Calculated properties

1. FeB (space group I4₁/amd): r²SCAN total magnetic moment 2.12 μB/formula unit
2. HgCd₂ZnO₄ (space group Pc): r²SCAN total magnetic moment 0.00 μB/formula unit
3. MgV₇H₈ (space group Fm3̄m): PBE total magnetic moment 0.00 μB/formula unit
4. Ba₂Ir₃O₉ (space group I23): r²SCAN total magnetic moment 0.00 μB/formula unit
5. MgSiO3 (space group P21): r²SCAN total magnetic moment 0.00 μB/formula unit
6. AgVF6 (space group R-3): r²SCAN total magnetic moment 0.00 μB/formula unit
7. PrPt₃B (space group P4mm): r²SCAN (remark: 4f moments left out) total magnetic moment 0.00 μB/formula unit
8. PrB₃O₆ (space group C2/c): r²SCAN+rVV10 (remark: 4f moments left out) total magnetic moment 0.00 μB/formula unit
9. Bi₂MgO₅ (space group Pbca): r²SCAN+rVV10 total magnetic moment 0.00 μB/formula unit
10. LuMn₂Sb₂ (space group P3̄m1): HSE06 total magnetic moment 0.00 μB/formula unit
11. AgHgPS₄ (space group Pc): r²SCAN total magnetic moment 0.00 μB/formula unit
12. CoMnFeO₃F (space group Pnma): r²SCAN+U total magnetic moment 2.00 μB/formula unit
13. Heusler TiCo₂Sn (space group Fm3̄m): PBEsol total magnetic moment 2.00 μB/formula unit
14. AlO(OH) (space group R3m): r²SCAN+rVV10 total magnetic moment 0.00 μB/formula unit
15. Sc₆FePd₂ (space group P6̄2m): r²SCAN total magnetic moment 0.79 μB/formula unit
16. orthorhombic CaVO₃: PBE+U total magnetic moment 0.00 μB/formula unit